DFT results

compound & symmetry & system & method & result \\
\hline
HfVSb & I4/mmm & Mössbauer hyperfine parameters of 121Sb & r2SCAN & chemical isomer shift of antimony with respect to InSb 2.82 mm/s; eQV_zz(Sb) -0.06 mm/s; principal component of the electric field gradient at the antimony site 0.142 ×10²¹ V/m²; Sb quadrupolar asymmetry parameter η$_Q$ 0.00 \\
Ti$_6$InSb & Pm$\bar{3}$ & Mössbauer hyperfine parameters of 121Sb & r2SCAN & chemical isomer shift of antimony with respect to InSb 2.76 mm/s; eQV_zz(Sb) 0.00 mm/s \\
Sr$_2$PrSbO$_6$ & P2$_1$/c & Mössbauer hyperfine parameters of 121Sb & r2SCAN & chemical isomer shift of antimony with respect to InSb 8.15 mm/s; eQV_zz(Sb) 0.57 mm/s; principal component of the electric field gradient at the antimony site 1.29 ×10²¹ V/m²; Sb quadrupolar asymmetry parameter η$_Q$ 0.98 \\
Sc2Ir5Sb & Pbam & 121Sb Mössbauer spectrum & r2SCAN & chemical isomer shift of antimony with respect to InSb 3.29 mm/s; eQV_zz(Sb) 3.70 mm/s; principal component of the electric field gradient at the antimony site -8.44 ×10²¹ V/m²; Sb quadrupolar asymmetry parameter η$_Q$ 0.61 \\